Simulation summary

Sr2MgAu7 (space group P-4m2) by r2SCAN -> reflectivity for light of wavelength 450 nm 44 %, reflectivity for light of wavelength 550 nm 54 %, reflectivity for light of wavelength 633 nm 62 %, reflectivity for light of wavelength 650 nm 62 %
PtNiLa₂C (space group P4/mmm) by r2SCAN -> reflectivity for light of wavelength 450 nm 43 %, reflectivity for light of wavelength 550 nm 48 %, reflectivity for light of wavelength 633 nm 48 %, reflectivity for light of wavelength 650 nm 48 %
AlPtGe (space group F4̄3m) by r2SCAN -> reflectivity for light of wavelength 450 nm 37 %, reflectivity for light of wavelength 550 nm 39 %, reflectivity for light of wavelength 633 nm 53 %, reflectivity for light of wavelength 650 nm 57 %
Ga₇Pt₂Y₃ (space group Cmmm) by r2SCAN -> reflectivity for light of wavelength 450 nm 53 %, reflectivity for light of wavelength 550 nm 58 %, reflectivity for light of wavelength 633 nm 61 %, reflectivity for light of wavelength 650 nm 62 %
Al₆GaZn₅ (space group C2/m) by r2SCAN -> reflectivity for light of wavelength 450 nm 87 %, reflectivity for light of wavelength 550 nm 82 %, reflectivity for light of wavelength 633 nm 78 %, reflectivity for light of wavelength 650 nm 78 %
BiRhMg₄ (space group C2/c) by r2SCAN -> reflectivity for light of wavelength 450 nm 53 %, reflectivity for light of wavelength 550 nm 48 %, reflectivity for light of wavelength 633 nm 51 %, reflectivity for light of wavelength 650 nm 51 %
Ir₃Mg (space group Cmmm) by r2SCAN -> reflectivity for light of wavelength 450 nm 68 %, reflectivity for light of wavelength 550 nm 71 %, reflectivity for light of wavelength 633 nm 74 %, reflectivity for light of wavelength 650 nm 74 %
HfTeS (space group C2/m) by r²SCAN+rVV10 -> reflectivity for light of wavelength 450 nm 29 %, reflectivity for light of wavelength 550 nm 38 %, reflectivity for light of wavelength 633 nm 37 %, reflectivity for light of wavelength 650 nm 36 %
InZn₂Ba₃ (space group P4/mmm) by r2SCAN -> reflectivity for light of wavelength 450 nm 66 %, reflectivity for light of wavelength 550 nm 61 %, reflectivity for light of wavelength 633 nm 60 %, reflectivity for light of wavelength 650 nm 60 %
In₄GeSb₂Po (space group I4̄2m) by r²SCAN+rVV10 -> reflectivity for light of wavelength 450 nm 38 %, reflectivity for light of wavelength 550 nm 40 %, reflectivity for light of wavelength 633 nm 42 %, reflectivity for light of wavelength 650 nm 43 %
Ag₉Cu (space group Cmmm) by r2SCAN -> reflectivity for light of wavelength 450 nm 76 %, reflectivity for light of wavelength 550 nm 92 %, reflectivity for light of wavelength 633 nm 97 %, reflectivity for light of wavelength 650 nm 97 %
Ni₁₂Mg₂Si₇ (space group P6̄) by r2SCAN -> reflectivity for light of wavelength 450 nm 53 %, reflectivity for light of wavelength 550 nm 53 %, reflectivity for light of wavelength 633 nm 56 %, reflectivity for light of wavelength 650 nm 57 %